Calculated properties

When cubic La-Lu-Cd compound LaLuCd2 [Fm-3m, #225] is calculated with PBEsol with the coupling to phonons, the γ is 24.45 mJ/(mol K²).

We ran r2SCAN meta-GGA on monoclinic CrSiP [C2/m, #12] (remark: the magnetic order is undecided) and found that its net magnetization is 0.15 μB/atom.

When orthorhombic Ta2VCN2 [Amm2, #38] is calculated with DFT (PBEsol), the bulk modulus B is 311 GPa.

When tetragonal CsAuCl3 (cesium gold chloride) [P4/mbm, #127] is calculated with r2SCAN+rVV10, the computed band gap Eg is 0.00 eV.

We ran r2SCAN meta-GGA on cubic Ra2BeF6 (radium beryllium fluoride) [Fm-3m, #225] and found that its ΔHf is -3.83 eV per atom.

We ran DFT (PBEsol) on tetragonal HfZrC2 (hafnium zirconium carbide) [P4/mmm, #123] and found that its lattice parameter a is 3.280 Å, its c-axis lattice parameter is 4.637 Å, its crystallographic density Dx is 9.778 g/cm3 and its nearest-neighbor distance averaged over all atoms is 2.319 Å.

When tetragonal Na2Mn2OSe2 [I4/mmm, #139] is calculated with r2SCAN+rVV10, the maximum altermagnetic spin splitting is 1.32 eV, the average AM spin splitting is 0.576 eV and the energy by which the lowest altermagnetic ordering is favored over its best non-AM competitor is 0.5 meV per magnetic atom.

When PaTaO5 [C2/c] is calculated with r2SCAN+rVV10, the average discharge voltage to a 0.05 V cutoff vs. Li metal is 0.55 V, the gravimetric Li capacity (0.05 V lower cut-off) is 545 mAh/g and the volume change on Li uptake down to 0.05 V is 63 %.

We ran DFT (PBEsol) on trigonal BaPb2P2 (barium lead phosphide) [P-3m1, #164] and found that its C11 is 59.03 GPa, its C12 is 57.35 GPa, its C13 is 21.80 GPa, its C33 is 47.99 GPa and its C44 is 23.65 GPa.

We ran r2SCAN+rVV10 on orthorhombic BaAg2P4 (barium silver phosphide) [Fddd, #70] and found that its net magnetization is 0.00 μB/atom.

We ran DFT (PBE) on orthorhombic YB3O6 [Ibam, #72] and found that its crystallographic density Dx is 3.60 g/cm3 and its E_coh is 6.91 eV per atom.

Experimentally, unstrained SiC (6H, P63mc) has a hole mass of 1 m_e (single overall value). We ran r2SCAN meta-GGA on trigonal SiC [P3m1, #156] (biaxially strained by -1.5% in the (10-10) plane) and found that its harmonic average of the effective mass of holes over crystal directions is 0.536 mₑ.

When a neutral vacancy on the P sublattice (V_P) in chalcopyrite MgSiP2 (periodic cell with 32 atoms) is calculated with DFT-LDA (remark: doubtful: the moment doesn't fit the electron count, so bands are partly filled on this k-mesh), the net spin magnetic moment per cell is 0.899 μ_B and the highest spin magnetic moment among all atomic sites is 0.081 μ_B.

When monoclinic TaNbP2 (tantalum niobium phosphide) [Pc, #7] is calculated with DFT (PBEsol), the isotropic aggregate VS is 3.700 km s⁻¹ and the elastic Debye temperature θD is 490.8 K.

In the lab, CuS (P63/mmc) shows a density of 4.68 g/cm³ and a cohesive energy of 668 kJ/mol (heats of formation). When covellite CuS [P63/mmc] is calculated with r2SCAN meta-GGA, the crystallographic density Dx is 4.73 g/cm3, the E_coh is 3.71 eV per atom and the total density of states (TDOS) at EF is 0.28 per eV per atom.

When tetragonal Li2HgO2 (lithium mercury oxide) [I4/mmm, #139] is calculated with r2SCAN meta-GGA (remark: without LO-TO splitting), the maximum zone-center phonon frequency (no LO-TO splitting) is 652 cm⁻¹.

We ran r2SCAN+rVV10 on WC-type ZrSe [P-6m2, #187] and found that its crystallographic density Dx is 7.09 g/cm3, its E_compound − E_competing phases is -154 meV per atom, its E_coh is 5.93 eV per atom and its total density of states (TDOS) at EF is 0.08 per eV per atom.

When rhombohedral AlTiCN [R3m, #160] is calculated with MACE-MPA-0 (machine-learned potential), the VRH shear modulus G is 112.9 GPa, the Young's modulus E in the Hill approximation is 289.7 GPa, the C11 is 427.9 GPa, the C12 is 148.4 GPa, the C13 is 84.20 GPa and the C33 is 512.2 GPa.

When D03 Ta3W [Fm-3m] is calculated with DFT (PBEsol), the bulk modulus B is 235 GPa.

When cubic K16Si7O12 [P-43n, #218] is calculated with r2SCAN meta-GGA, the net magnetization is 0.00 μB/atom.

When BaZn2Sb2 [P-3m1] is calculated with r2SCAN meta-GGA, the crystallographic density Dx is 5.84 g/cm3, the E_compound − E_competing phases is 42 meV per atom and the E_coh is 2.64 eV per atom.

Measurements on HfTiO4 (Pbcn) find a density of 7.21 g/cm³. When HfTiO4 [Pnc2] is calculated with r2SCAN meta-GGA, the crystallographic density Dx is 7.13 g/cm3 and the E_coh is 7.27 eV per atom.

We ran DFT (PBE) on cubic Zr-Mo-Ru compound Zr2MoRu [Fm-3m, #225] and found that its net magnetization is 0.00 μB/atom.

In experiments on NiCr2O4 (phase not stated), the saturation moment per atom is 0.043 μB (saturation magnetisation at low temperature). We ran r2SCAN+U on NiCr2O4 [Imma] (remark: the magnetic order is undecided) and found that its Js is 0.00 T and its energy advantage of parallel spin alignment over the best alternative arrangement is -50 meV per magnetic atom.